Calculated properties

* GaAlBN3 (P3m1): GGA-PBE unit-cell volume 56.88 Å³, number of formula units Z 1, volume per atom 9.480 Å³
* cubic cesium lead triiodide: MACE-MPA-0 (machine-learned potential) unit-cell volume (5 atoms) 263.4 Å³
* PtRh$_{2}$Se$_{5}$ (P$\bar{1}$): r2SCAN+rVV10 unit-cell volume (Z = 2) 316.2 Å³
* FePtSbO6 (P-31c): r2SCAN+U unit-cell volume (Z = 2) 198.0 Å³, volume per atom 11.00 Å³
* Li$_{4}$Cu$_{3}$ (I4/mmm): PET-OMat-S (machine-learned potential) unit-cell volume (Z = 2) 196.4 Å³, volume per atom 14.03 Å³
* Ba2RuTlO6 (Fm-3m): GGA-PBEsol (remark: not the ground state) unit-cell volume (Z = 4) 571.3 Å³
* CdI2-type germanium diiodide (P$\bar{3}$m1): r2SCAN+rVV10 unit-cell volume 106.5 Å³, number of atoms in the cell 3
* α-tin: GGA-PBE unit-cell volume (8 atoms) 293.0 Å³
* Sr4PtO6 (R-3c): r²SCAN unit-cell volume (hexagonal axes, Z = 6) 980.1 Å³, volume per atom 14.85 Å³
* Ta$_{5}$IrB$_{2}$ (I4/mcm): GGA-PBE unit-cell volume (Z = 4) 469.4 Å³
* CrSiP (C2/m): r²SCAN unit-cell volume (Z = 4) 156.4 Å³
* Ti$_{5}$Al$_{2}$ (Cmmm): r²SCAN unit-cell volume 236.2 Å³, number of atoms in the cell 14, volume per atom 16.87 Å³